[r2SCAN with HSE06 band edges] BaGeO6Te (#188), K_Ba center: zero-phonon line for electron capture in charge state 0 = 3.78 eV, E_rel (e⁻ capture at q = 0) = 1.26 eV, mean phonon energy of the q → q − 1 electron-capture transition with q = 0 = 59 meV, lower-bound estimate of the Huang–Rhys parameter S for electron trapping in charge state 0 = 21.4, classical CC-diagram barrier to nonradiative electron trapping by a defect of charge 0 = 1.27 eV, E_em (radiative e⁻ capture, initial charge 0) = 2.53 eV
[r2SCAN with HSE06 band edges] GeO8Sn3 (#71), Al_Ge center (remark: further charges may be stable): zero-phonon line for electron capture in charge state 0 = 2.01 eV, E_rel (e⁻ capture at q = 0) = 1.04 eV, mean phonon energy of the q → q − 1 electron-capture transition with q = 0 = 56 meV, lower-bound estimate of the Huang–Rhys parameter S for electron trapping in charge state 0 = 18.6, classical CC-diagram barrier to nonradiative electron trapping by a defect of charge 0 = 0.23 eV, E_em (radiative e⁻ capture, initial charge 0) = 0.97 eV
[r2SCAN with HSE06 band edges] BaSiF6 (R-3m), interstitial F: zero-phonon line for electron capture in charge state 0 = 6.62 eV, E_rel (e⁻ capture at q = 0) = 2.60 eV, mean phonon energy of the q → q − 1 electron-capture transition with q = 0 = 53 meV, classical CC-diagram barrier to nonradiative electron trapping by a defect of charge 0 = 1.56 eV, E_em (radiative e⁻ capture, initial charge 0) = 4.02 eV, emission FWHM at 300 K for electron capture in charge state 0 = 0.99 eV
[r2SCAN with HSE06 band edges] B2Ba2MgO6 (#166), Be_B center (remark: further charges may be stable): zero-phonon line for electron capture in charge state 0 = 5.28 eV, E_rel (e⁻ capture at q = 0) = 1.22 eV, mean phonon energy of the q → q − 1 electron-capture transition with q = 0 = 65 meV, lower-bound estimate of the Huang–Rhys parameter S for electron trapping in charge state 0 = 18.8, classical CC-diagram barrier to nonradiative electron trapping by a defect of charge 0 = 3.36 eV, E_em (radiative e⁻ capture, initial charge 0) = 4.06 eV
[r2SCAN with HSE06 band edges] N5Si3Y (#19), vanadium dopant on an yttrium site (remark: further charges may be stable): ZPL energy for hole capture by the -1 charge state = 2.61 eV, E_rel (h⁺ capture at q = -1) = 0.77 eV, average phonon energy ⟨ħω⟩ for hole trapping at a defect of charge -1 = 66 meV, Huang–Rhys factor (lower bound) for hole capture in the -1 charge state = 11.8, peak emission energy E_em for hole capture at charge -1 (if radiative) = 1.83 eV
[r2SCAN with HSE06 band edges] Li8O6Pb (#148), Li_Pb center: zero-phonon line for electron capture in charge state -2 = 1.41 eV, E_rel (e⁻ capture at q = -2) = 1.10 eV, mean phonon energy of the q → q − 1 electron-capture transition with q = -2 = 68 meV, lower-bound estimate of the Huang–Rhys parameter S for electron trapping in charge state -2 = 16.1, classical CC-diagram barrier to nonradiative electron trapping by a defect of charge -2 = 0.02 eV
[r2SCAN with HSE06 band edges] BrO4Y3 (#63), Br_O center, site 4c at 0 0.57 0.25 (remark: further charges may be stable): ZPL energy for hole capture by the 0 charge state = 4.82 eV, E_rel (h⁺ capture at q = 0) = 1.28 eV, average phonon energy ⟨ħω⟩ for hole trapping at a defect of charge 0 = 33 meV, Huang–Rhys factor (lower bound) for hole capture in the 0 charge state = 38.7, classical nonradiative hole-trapping barrier (defect charge 0 before capture) = 2.44 eV, peak emission energy E_em for hole capture at charge 0 (if radiative) = 3.54 eV
[HSE06 hybrid DFT] cubic diamond (C), Ce_C center: zero-phonon line for electron capture in charge state +1 = 3.92 eV, mean phonon energy of the q → q − 1 electron-capture transition with q = +1 = 65 meV
[r2SCAN with HSE06 band edges] N5Ta3 (#63), V_N center, site 8f at 0 0.05 0.12 (remark: further charges may be stable): ZPL energy for hole capture by the +1 charge state = 1.82 eV, E_rel (h⁺ capture at q = +1) = 0.50 eV, average phonon energy ⟨ħω⟩ for hole trapping at a defect of charge +1 = 49 meV, Huang–Rhys factor (lower bound) for hole capture in the +1 charge state = 10.3, classical nonradiative hole-trapping barrier (defect charge +1 before capture) = 0.87 eV, peak emission energy E_em for hole capture at charge +1 (if radiative) = 1.32 eV
[r2SCAN with HSE06 band edges] double perovskite DyNbO6Sr2, Eu_Dy center: zero-phonon line for electron capture in charge state +1 = 3.57 eV, E_rel (e⁻ capture at q = +1) = 0.64 eV, mean phonon energy of the q → q − 1 electron-capture transition with q = +1 = 73 meV, lower-bound estimate of the Huang–Rhys parameter S for electron trapping in charge state +1 = 8.8, classical CC-diagram barrier to nonradiative electron trapping by a defect of charge +1 = 3.36 eV, E_em (radiative e⁻ capture, initial charge +1) = 2.93 eV
[r2SCAN with HSE06 band edges] hexagonal Ga2S3, Ni_Ga center, site 6a at 0.02 0.36 0.66: zero-phonon line for electron capture in charge state 0 = 2.07 eV, E_rel (e⁻ capture at q = 0) = 0.46 eV, mean phonon energy of the q → q − 1 electron-capture transition with q = 0 = 30 meV, lower-bound estimate of the Huang–Rhys parameter S for electron trapping in charge state 0 = 15.3, classical CC-diagram barrier to nonradiative electron trapping by a defect of charge 0 = 1.41 eV, E_em (radiative e⁻ capture, initial charge 0) = 1.61 eV
[r2SCAN with HSE06 band edges] Be2TeSe (I-42d), F on Se's site: ZPL energy for hole capture by the 0 charge state = 2.14 eV, E_rel (h⁺ capture at q = 0) = 0.77 eV, average phonon energy ⟨ħω⟩ for hole trapping at a defect of charge 0 = 40 meV, Huang–Rhys factor (lower bound) for hole capture in the 0 charge state = 19.2, classical nonradiative hole-trapping barrier (defect charge 0 before capture) = 0.61 eV, peak emission energy E_em for hole capture at charge 0 (if radiative) = 1.37 eV